[r²SCAN] Y4Mg5Ni2 (P2/m) (remark: metallic, and in good metals electrons carry most of the heat): Pugh's ratio B/G = 2.67, P-wave velocity V_P = 4.32 km/s, shear sound velocity = 2.16 km/s, Debye-averaged speed of sound = 2.43 km/s, Debye temperature (Θ_D) = 249 K, minimum lattice thermal conductivity κ_min = 0.57 W m-1 K-1
[r²SCAN] YRh2Si2 (P4/nmm, tetragonal) (remark: metallic, and in good metals electrons carry most of the heat): Pugh's ratio B/G = 2.84, P-wave velocity V_P = 5.90 km/s, shear sound velocity = 2.89 km/s, Debye-averaged speed of sound = 3.24 km/s, Debye temperature (Θ_D) = 380 K, minimum lattice thermal conductivity κ_min = 1.0 W m-1 K-1